| crystal | space group | method | remark | magnetic moment [μB/formula unit] |
|---|---|---|---|---|
| gadolinium orthogallate (GdGaO3) | C2/m, monoclinic | PBEsol+SOC | another spin order may be lower | 6.95 |
| Cs3BaMn2F9 | P-3m1, trigonal | r²SCAN+U | - | 0.00 |
| Ti3CuO | Cmcm, orthorhombic | r2SCAN meta-GGA | - | 0.00 |
| Na2USnTe4 | P2/m, monoclinic | r²SCAN+rVV10 | - | 2.0 |
| Pb2RuSnO6 | I4/m, tetragonal | PW91 | another spin order may be lower | 1.99 |
| BiAlTeO6 | P-31c, trigonal | r2SCAN meta-GGA | - | 0.00 |
| HgCd3GeTe6 | P21, monoclinic | HSE06 hybrid DFT | - | 0.00 |
| Ag7Cr8Hf8SnS32 | Fmm2, orthorhombic | r2SCAN meta-GGA | the magnetic order is undecided | 24.81 |